monoclinic zirconium vanadium chromium arsenide Zr4V3CrAs4 (Pm) / r2SCAN meta-GGA / bulk modulus 139 GPa